First-principles data

r2SCAN+U gives Ni2Sr3O6 (R-3c) a conventional cell volume (hexagonal axes) of 839.5 Å³ and a number of formula units Z of 6.

PET-OMat-S (machine-learned potential) gives Cu2MgO3 (Cmmm) a volume of the unit cell of 127.4 Å³ and a number of formula units Z of 2.

rVV10 gives TaNbPt2S6Se2 (Cm) a volume of the conventional unit cell of 489.2 Å³ and a number of formula units Z of 2.

r²SCAN gives Ir3W3C2 (P-6m2) a unit cell volume of 101.0 Å³ and a number of atoms in the cell of 8.

BEEF-vdW predicts that MnAgLiS2 (Fdd2) has a cell volume V (40 atoms) of 793.2 Å³ and a volume per atom of 19.83 Å³.

PET-OMat-S (machine-learned potential) predicts that Sc2Co2Al (Immm) has a unit cell volume of 159.6 Å³ and a number of formula units Z of 2.

PBE gives Hg2SeTe (R3m) a volume of the conventional unit cell (hexagonal axes) of 1641 Å³ and a number of formula units Z of 12.

PBEsol gives MoW2Ge3Si3 (I4mm) a cell volume V of 253.5 Å³, a number of formula units Z of 2 and a volume per atom of 14.08 Å³.

r²SCAN predicts that AgYBaSeS2 (P21/m) has a unit cell volume of 312.2 Å³ and a number of formula units Z of 2.

SevenNet-0 (machine-learned potential) predicts that SnSi2GeO8 (P-4m2) has a volume of the unit cell of 250.7 Å³ and a number of formula units Z of 1.

PBEsol gives NiCu (Pm-3m) a cell volume V (Z = 1) of 21.66 Å³.

HISS gives Hg2Mg2S3Se (R3m) a unit cell volume (hexagonal axes) of 594.5 Å³ and a number of formula units Z of 3.

PBEsol, at 300 K with vibrations, on the crystal relaxed again in that predicts that Zn2Ca (Imma) has a volume of the unit cell (Z = 4) of 245.9 Å³.

optB88-vdW predicts that PbSnSeTe (Pmm2) has a conventional cell volume of 135.3 Å³, a number of formula units Z of 1 and a volume per atom of 33.81 Å³.

r²SCAN predicts that TaAlPbBaO6 (F-43m) has a volume of the conventional unit cell (40 atoms) of 495.0 Å³.

MACE-MPA-0 (machine-learned potential) predicts that NaF5 (I41/amd) (remark: doubtful: it relaxed to a cell whose proportions differ from the given one's by over 8%) has a unit-cell volume (24 atoms) of 355.3 Å³.

r2SCAN+rVV10 predicts that elpasolite EuKCs2F6 has a cell volume V of 843.6 Å³ and a number of formula units Z of 4.

rSCAN predicts that zinc-blende AlAs (F-43m) has a unit cell volume of 183.1 Å³, a number of formula units Z of 4 and a volume per atom of 22.88 Å³.

r²SCAN gives Ra2OsO6H (Cm) a unit cell volume of 310.0 Å³ and a number of formula units Z of 2.

r²SCAN predicts that Al2BePr (Cmcm) has a conventional cell volume (16 atoms) of 309.0 Å³ and a volume per atom of 19.31 Å³.

r2SCAN+rVV10 predicts that C3H4N6O2 (P21/c) has a unit cell volume (Z = 4) of 572.4 Å³ and a volume per atom of 9.540 Å³.

r²SCAN gives ZnSiP2 (zinc silicon diphosphide) (P-4m2) a conventional cell volume (4 atoms) of 75.26 Å³.

r²SCAN gives epsilon-Ti2N (P42/mnm) a unit cell volume (6 atoms) of 73.62 Å³.

r2SCANh gives MoMgN2 (P63/mmc) a cell volume of 76.40 Å³ and a number of atoms in the cell of 8.